DFT results

Within r²SCAN+rVV10, trigonal Li2BeBr4 (P-3m1, No. 164) is found to have a net moment per formula unit of 0.00 μB.
cubic PuGe3 (Pm-3m, No. 221) was studied in DFT (r2SCAN), where its net moment equals 0.00 μB per formula unit.
cubic VFe3 (Pm-3m, No. 221) was studied in SCAN (remark: doubtful; another spin order may be lower), where its magnetic moment equals 4.76 μB/formula unit.
monoclinic Rb5ZnGeBr3 (C2/c, No. 15) was studied in DFT (r2SCAN), where its magnetic moment per formula unit equals 0.00 μB.
Within DFT-PBEsol, rhombohedral Ti2V3Cu (R-3m, No. 166) is found to have a net moment per formula unit of 0.00 μB.
Within r²SCAN+rVV10, monoclinic C12H16CoN2O6 (C2/c, No. 15) is found to have a total magnetic moment of 0.00 μB per formula unit.
SnS (Pmn21) was studied in r²SCAN+rVV10, where its net magnetic moment equals 0.00 μB/formula unit.
monoclinic BaSr2Co3O6 (C2, No. 5) was studied in DFT (LDA) (remark: another spin order may be lower), where its total spin moment equals 9.00 μB/formula unit.
tetragonal Gd2MoO2 (I4/mmm, No. 139) was studied in DFT-PBEsol (remark: another spin order may be lower), where its net magnetic moment equals 17.83 μB/formula unit.
Within DFT (LDA), Heusler MnCo2Sn is found to have a magnetic moment of 5.02 μB per formula unit.
Within DFT (r2SCAN), ScNb7 (Im-3m) is found to have a total spin moment of 0.00 μB/formula unit.
L11 NiCu (R-3m) was studied in WC, where its total magnetic moment equals 0.19 μB per formula unit.
monoclinic RbSrPa2O6 (P21/m, No. 11) was studied in DFT (r2SCAN) (remark: the magnetic order is undecided), where its net magnetic moment per formula unit equals 1.0 μB.
NbNiPt (Pma2) was studied in SOGGA, where its total magnetic moment per formula unit equals 0.13 μB.
Within DFT-PBEsol, W4Mn3 (R-3m) (remark: another spin order may be lower) is found to have a total spin moment of 3.69 μB per formula unit.
Within DFT-PBEsol, TaIr5Zn2 (I4/mmm) is found to have a net moment of 0.00 μB/formula unit.
Within DFT-PBEsol, orthorhombic Hf2MnNi2 (Immm, No. 71) (remark: another spin order may be lower) is found to have a magnetic moment per formula unit of 2.28 μB.
triclinic Ti4Sn14IrNbO40 (P-1, No. 2) was studied in r²SCANh, where its total magnetic moment per formula unit equals 0.00 μB.
Within r²SCAN+rVV10, orthorhombic TaVO4 (Pnc2, No. 30) (remark: the magnetic order is undecided) is found to have a total magnetic moment of 2.00 μB/formula unit.
Within PBE+U, triclinic V4Zn2O9 (P1, No. 1) is found to have a net moment per formula unit of 6.0 μB.
hexagonal BaTi(BO3)2 (P63/m, No. 176) was studied in r²SCAN+rVV10, where its magnetic moment equals 0.00 μB/formula unit.
orthorhombic NbNiRu (Amm2, No. 38) was studied in DFT (r2SCAN), where its net moment equals 0.16 μB per formula unit.
tetragonal ScVCu2 (P4/mmm, No. 123) was studied in DFT-PBEsol (remark: another spin order may be lower), where its total spin moment equals 1.54 μB/formula unit.
double perovskite BaLaMn2O6 was studied in r²SCAN+U, where its magnetic moment equals 7.0 μB/formula unit.